formula, functional, remark, result
C2/m TaSb2(001) on Pnma NiGe(011), r2SCAN+rVV10, -, ideal work of separation 2.64 J/m²; d_min (film–substrate) 2.54 Å; Φ(TaSb2) − Φ(NiGe) -1.08 eV
orthorhombic ZrGe2(021)/orthorhombic Ti3B4(001), r2SCAN+rVV10, -, ideal work of separation 2.93 J/m²; d_min (film–substrate) 2.23 Å; Φ(ZrGe2) − Φ(Ti3B4) 0.958 eV
"tetragonal Ta3B2(111)/hexagonal LaSeF(10-12), coincidence cell 2", r2SCAN+rVV10, this method failed a lab check: work of separation, ideal work of separation 1.90 J/m²
cubic V(110)/cubic Dy2O3(110), r2SCAN+rVV10, this method failed a lab check: work of separation, ideal work of separation 1.78 J/m²
cubic Rb2O(111)/hexagonal MoTe2(0001), r2SCAN+rVV10, -, ideal work of separation 0.340 J/m²; d_min (film–substrate) 3.59 Å; interface dipole potential -2.55 eV
P-6m2 WC(10-10) on I4/mcm Fe2B(101), r2SCAN+rVV10, -, ideal work of separation 4.40 J/m²; d_min (film–substrate) 1.61 Å; Φ(WC) − Φ(Fe2B) 1.21 eV
"orthorhombic InGaN2(100) [wurtzite (11-20)]/hexagonal CuAlO2(10-10), coincidence cell 2", r2SCAN+rVV10, -, ideal work of separation 0.872 J/m²; d_min (film–substrate) 1.82 Å; interface dipole potential 0.622 eV
Pnma TiSi(001) on P42/mnm TiO2(110), r2SCAN+rVV10, this method failed a lab check: work of separation, ideal work of separation 1.47 J/m²
Pt(111) on Zr-ended CaZrO3(010) (orthorhombic perovskite structure), r2SCAN+rVV10, this method failed a lab check: a work of adhesion's change between two substrates, ideal work of separation 1.61 J/m²; Wad (capped at 2γ_metal) 1.61 J/m²; equilibrium wetting angle θeq 103 deg
cubic Na(100)/orthorhombic Ta5B6(111), r2SCAN+rVV10, -, ideal work of separation 1.32 J/m²; d_min (film–substrate) 2.60 Å; Φ(Na) − Φ(Ta5B6) -1.74 eV
Fm-3m CaTe(100) on F-43m BeSe(100), r2SCAN+rVV10, -, ideal work of separation 0.539 J/m²; d_min (film–substrate) 2.43 Å; interface dipole potential -1.26 eV
"SiC(110) (F-43m)/monoclinic La2Si2O7(011), coincidence cell 2", r2SCAN+rVV10, -, ideal work of separation 1.34 J/m²; d_min (film–substrate) 1.71 Å; interface dipole potential 3.62 eV
stack of two GaTe monolayers, r2SCAN+rVV10, this method failed a lab check: work of separation, W_sep 0.228 J/m²
orthorhombic PtSi(101)/cubic ZrIr3(110), r2SCAN+rVV10, -, ideal work of separation 4.57 J/m²; d_min (film–substrate) 2.27 Å; Φ(PtSi) − Φ(ZrIr3) 0.323 eV
cubic Pb(100)/TiSi2(010) (Fddd), r2SCAN+rVV10, -, ideal work of separation 1.44 J/m²; d_min (film–substrate) 2.81 Å; Φ(Pb) − Φ(TiSi2) -0.522 eV
Cmc21 WP2(010) on I41/amd GdVO4(110), r2SCAN+rVV10, this method failed a lab check: work of separation, ideal work of separation 0.88 J/m²